Calculated properties

* monoclinic C₇H₃ClN₄ (P2₁/c, #14): r2SCAN + spin-orbit coupling spin splitting of the valence band 0.00 meV, VB spin-splitting coefficient α 0.00 eV Å, conduction-band spin splitting 0.00 meV, SOC-induced spin-splitting parameter α (conduction band) 0.00 eV Å
* monoclinic Sc(OH)₂Cl (P2₁/m, #11): r2SCAN + spin-orbit coupling spin splitting of the valence band 0.00 meV, VB spin-splitting coefficient α 0.00 eV Å, conduction-band spin splitting 0.00 meV, SOC-induced spin-splitting parameter α (conduction band) 0.00 eV Å
* triclinic C₁₉H₁₇NaO₁₉Zn₃ (P1, #1): r2SCAN + spin-orbit coupling spin splitting of the valence band 0.00 meV, conduction-band spin splitting 0.00 meV
* tetragonal Ba₂SeF₂ (I4/mmm, #139): r2SCAN + spin-orbit coupling spin splitting of the valence band 0.00 meV, VB spin-splitting coefficient α 0.00 eV Å, conduction-band spin splitting 0.00 meV, SOC-induced spin-splitting parameter α (conduction band) 0.00 eV Å
* monoclinic KLiScCl₅ (C2/c, #15): r2SCAN + spin-orbit coupling spin splitting of the valence band 0.00 meV, VB spin-splitting coefficient α 0.00 eV Å, conduction-band spin splitting 0.00 meV, SOC-induced spin-splitting parameter α (conduction band) 0.00 eV Å
* triclinic C₁₇H₁₃BrN₄O₂ (P-1, #2): r2SCAN + spin-orbit coupling spin splitting of the valence band 0.00 meV, VB spin-splitting coefficient α 0.00 eV Å, conduction-band spin splitting 0.00 meV, SOC-induced spin-splitting parameter α (conduction band) 0.00 eV Å
* tetragonal Ca₂OTe (P4/nmm, #129): r2SCAN + spin-orbit coupling spin splitting of the valence band 0.00 meV, VB spin-splitting coefficient α 0.00 eV Å, conduction-band spin splitting 0.00 meV, SOC-induced spin-splitting parameter α (conduction band) 0.00 eV Å
* monoclinic C₁₆H₁₆ClNO₂S₂ (Pc, #7): r2SCAN + spin-orbit coupling spin splitting of the valence band 2 meV, conduction-band spin splitting 0.00 meV
* rhombohedral Ca₂Pt₃O₈ (R-3m, #166): r2SCAN + spin-orbit coupling spin splitting of the valence band 0.00 meV, VB spin-splitting coefficient α 0.00 eV Å, conduction-band spin splitting 0.00 meV, SOC-induced spin-splitting parameter α (conduction band) 0.00 eV Å
* monoclinic C₈H₆O₂ (P2₁/c, #14): r2SCAN + spin-orbit coupling spin splitting of the valence band 0.00 meV, VB spin-splitting coefficient α 0.00 eV Å, conduction-band spin splitting 0.00 meV, SOC-induced spin-splitting parameter α (conduction band) 0.00 eV Å
* rhombohedral Rb₄TlLa₃O₈ (R-3m, #166): r2SCAN + spin-orbit coupling spin splitting of the valence band 0.00 meV, VB spin-splitting coefficient α 0.00 eV Å, conduction-band spin splitting 0.00 meV, SOC-induced spin-splitting parameter α (conduction band) 0.00 eV Å
* rhombohedral potassium lutetium sulfide (KLuS₂) (R-3m, #166): r2SCAN + spin-orbit coupling spin splitting of the valence band 0.00 meV, VB spin-splitting coefficient α 0.00 eV Å, conduction-band spin splitting 0.00 meV, SOC-induced spin-splitting parameter α (conduction band) 0.00 eV Å
* orthorhombic lead(II) oxide (PbO) (P2₁2₁2₁, #19): r2SCAN + spin-orbit coupling spin splitting of the valence band 13 meV, conduction-band spin splitting 160 meV
* orthorhombic Cs₃BiO₄ (Imm2, #44): r2SCAN + spin-orbit coupling spin splitting of the valence band 0.00 meV, conduction-band spin splitting 0.00 meV
* orthorhombic zirconyl fluoride (ZrOF₂) (Pca2₁, #29): r2SCAN + spin-orbit coupling spin splitting of the valence band 0.00 meV, conduction-band spin splitting 13 meV
* monoclinic cesium tungstate (Cs₂WO₄) (C2/m, #12): r2SCAN + spin-orbit coupling spin splitting of the valence band 0.00 meV, VB spin-splitting coefficient α 0.00 eV Å, conduction-band spin splitting 0.00 meV, SOC-induced spin-splitting parameter α (conduction band) 0.00 eV Å